CuYKS3 (space group P2_1/m) was studied in r2SCAN+rVV10, where its states at the Fermi level per eV per atom of its element (Y 4d) equals 0.084, its states at the Fermi level per eV per atom of its element (Cu 3d) equals 0.94 and its states at the Fermi level per eV per atom of its element (S 3p) equals 0.71.
Within r2SCAN meta-GGA, Cu5Rh (space group Cmmm) is found to have a states at the Fermi level per eV per atom of its element (Rh 4d) of 0.90 and a states at the Fermi level per eV per atom of its element (Cu 3d) of 0.16.
Within r2SCAN meta-GGA, La8MgNi2Al (space group Imm2) is found to have a states at the Fermi level per eV per atom of its element (La 5d) of 1.16, a states at the Fermi level per eV per atom of its element (La 4f) of 0.12, a states at the Fermi level per eV per atom of its element (Ni 3d) of 0.39 and a states at the Fermi level per eV per atom of its element (Al 3p) of 0.55.
Bi4ScYLa2 (space group P2/m) was studied in r2SCAN+rVV10, where its states at the Fermi level per eV per atom of its element (La 5d) equals 0.14, its states at the Fermi level per eV per atom of its element (La 4f) equals 0.032, its states at the Fermi level per eV per atom of its element (Y 4d) equals 0.11, its states at the Fermi level per eV per atom of its element (Sc 3d) equals 0.12, its states at the Fermi level per eV per atom of its element (Bi 6s) equals 0.00 and its states at the Fermi level per eV per atom of its element (Bi 6p) equals 0.079.
Within r2SCAN meta-GGA, Ga3Ni2Y (space group P6/mmm) is found to have a states at the Fermi level per eV per atom of its element (Y 4d) of 0.56, a states at the Fermi level per eV per atom of its element (Ni 3d) of 0.40, a states at the Fermi level per eV per atom of its element (Ga 4s) of 0.050 and a states at the Fermi level per eV per atom of its element (Ga 4p) of 0.20.
Within r2SCAN meta-GGA, AlRh3Zr2 (space group P6_3/mmc) is found to have a states at the Fermi level per eV per atom of its element (Zr 4d) of 0.94, a states at the Fermi level per eV per atom of its element (Rh 4d) of 0.38 and a states at the Fermi level per eV per atom of its element (Al 3p) of 0.49.
Within r2SCAN meta-GGA, Al3CoNb3Ge2 (space group P-62m) is found to have a states at the Fermi level per eV per atom of its element (Nb 4d) of 0.51, a states at the Fermi level per eV per atom of its element (Co 3d) of 0.60, a states at the Fermi level per eV per atom of its element (Al 3p) of 0.068, a states at the Fermi level per eV per atom of its element (Ge 4s) of 0.003 and a states at the Fermi level per eV per atom of its element (Ge 4p) of 0.043.
ZnGa6Al12 (space group R-3) was studied in r2SCAN meta-GGA, where its states at the Fermi level per eV per atom of its element (Zn 3d) equals 0.021, its states at the Fermi level per eV per atom of its element (Ga 4s) equals 0.089, its states at the Fermi level per eV per atom of its element (Ga 4p) equals 0.25 and its states at the Fermi level per eV per atom of its element (Al 3p) equals 0.26.